Computed values

| Crystal | Space group | Method | Result |
|---|---|---|---|
| YSc3C2 | R-3m | PET-MAD-S 1.6 (machine-learned potential) | volume of the unit cell (hexagonal axes) 684.5 Å³; number of atoms in the cell 36; volume per atom 19.01 Å³ |
| AuCs<sub>3</sub>K<sub>2</sub>Sb<sub>2</sub> | R-3m | PET-MAD-S 1.6+D3(BJ) (machine-learned potential) | volume of the unit cell (hexagonal axes, Z = 3) 952.0 Å³ |
| Ag<sub>3</sub>KS<sub>2</sub> | C2/m | DFT-r2SCAN | volume of the unit cell (24 atoms) 535.0 Å³ |
| Al<sub>8</sub>CoZr<sub>2</sub> | P4/mmm | MACE-MPA-0 (machine-learned potential) | volume of the unit cell (Z = 1) 179.9 Å³ |